Y2RuIr (space group P4/mmm) by r2SCAN => magnetic moment 0.00 μB per formula unit
rubidium nickel neptunium sulfide (RbNiNpS<sub>4</sub>) (space group P2<sub>1</sub>/m, No. 11) by r2SCAN => magnetic moment 0.00 μB per formula unit
Sc<sub>4</sub>GeSi<sub>2</sub>Te (space group Cmcm, No. 63) by r2SCAN+rVV10 => magnetic moment 0.00 μB per formula unit
RbBaIn<sub>2</sub>(PO<sub>4</sub>)<sub>3</sub> (space group P2<sub>1</sub>3, No. 198) by HSE06 => magnetic moment 0.00 μB per formula unit
ErCu2Si2 (space group I4/mmm, no. 139) by SOGGA (remark: other calculations of this phase find no net moment) => magnetic moment 2.51 μB per formula unit
In2AlAsP3H3 (space group Cmc21) by HSEsol => magnetic moment 0.00 μB per formula unit
Nb-Zn compound NbZn<sub>2</sub> (space group Fd-3m, No. 227) by r2SCAN => magnetic moment 0.00 μB per formula unit
Sc7In3S12 (space group Cm) by r2SCAN+rVV10 => magnetic moment 0.00 μB per formula unit
Mg<sub>2</sub>Sn<sub>2</sub>(TeO<sub>4</sub>)(SO<sub>4</sub>)<sub>5</sub> (space group P1, No. 1) by r2SCANh => magnetic moment 0.00 μB per formula unit
rubidium gold antimonide (RbAu<sub>2</sub>Sb) (space group P6<sub>2</sub>22, No. 180) by HSE06 => magnetic moment 0.00 μB per formula unit
Mn2As2O7 (space group C2/m) by r2SCAN+U => magnetic moment 0.00 μB per formula unit
ZrTlB (space group P63/mmc) by r2SCAN => magnetic moment 0.00 μB per formula unit
Mg<sub>2</sub>SbSeI<sub>5</sub> (space group Cm, No. 8) by rev-vdW-DF2 => magnetic moment 0.00 μB per formula unit
Co<sub>3</sub>NiPtCu<sub>3</sub>Al<sub>8</sub> (space group Pmm2, No. 25) by SCAN (remark: another spin order may be lower) => magnetic moment 2.10 μB per formula unit
CaMgTe2 (space group P3m1) by r2SCAN+rVV10 => magnetic moment 0.00 μB per formula unit
CsSnBr3 (space group P4/mbm) by r2SCAN => magnetic moment 0.00 μB per formula unit